## Ag2CdSiTe4 (space group I-4)
r2SCAN with the gap of HSE06, with independent particles results
extinction coefficient κ of the film at a wavelength of 248 nm: 1.73
refractive index n of the film at 248 nm: 2.55